Calculated properties

K2Ag2SnSe4 in P2/c / HSE06 / computed band gap 1.79 eV; vs expt.: K2Ag2SnSe4 (monoclinic): band gap 1.8 eV (single crystal)
Ba2PbTiO6 in P4mm / HSE06 / computed band gap 2.41 eV
Mg3BeN2O in P4/mmm / HSE06 / computed band gap 2.35 eV
Ag3Mg2F7 in I4/mmm / r²SCAN / computed band gap 2.10 eV
Ga4AlN2As3 in R3m / r²SCAN+SOC / computed band gap 0.00 eV
ordered Na0.75Li0.25Br in Cmmm / HSE06 / computed band gap 5.61 eV
(11-20)-oriented YMnC2 surface in P6_3/mmc, t_film = 8.4 Å / HSE06 / computed band gap 0.00 eV
NbPtS2Se2 in Pm, freestanding sheet, 2-layer stack / HSE06+D3(BJ) / computed band gap 0.00 eV
Rb3Tl3BaI8 in R-3m / r²SCAN+rVV10 / computed band gap 3.68 eV
bromophenylboronic acid (C6H6BBrO2) in P-1 / r²SCAN+rVV10 / computed band gap 3.82 eV
manganese tetraboride (MnB4) in Pnnm / r²SCAN / computed band gap 0.00 eV
(11-20)-oriented GeSi3C surface in R-3m, t_film = 7.2 Å / HISS / computed band gap 0.00 eV
(110)-oriented brannerite-type UTi2O6 surface, t_film = 10.3 Å / PBEsol (remark: doubtful) / computed band gap 0.00 eV
SiBC2 in F-43m / GW (G0W0@r²SCAN) / computed band gap 3.45 eV
Ti3ZnN in Pm-3m / r²SCAN / computed band gap 0.00 eV
V2Ni9Rh in P4/mmm / r²SCAN / computed band gap 0.00 eV
PtH2I6 in C2/c / r²SCAN+rVV10 / computed band gap 0.99 eV
Zr3MnSi2 in Pnma / r²SCAN / computed band gap 0.00 eV
ScInSe2 in R-3m / an optimally tuned hybrid with spin-orbit coupling / computed band gap 0.57 eV
CuSc2B4O10 in P2_1/c / HSE06 / computed band gap 4.13 eV
KAmO3 in Pm-3m / HSE06 / computed band gap 2.53 eV
C3H7PO2 in P-1 / DD-PBE0 / computed band gap 7.86 eV
cesium hexatantalate (Cs8Ta6O19) in I4/m / HSE06 / computed band gap 5.03 eV
RaY2F8 in C2/m / HSE06 / computed band gap 9.37 eV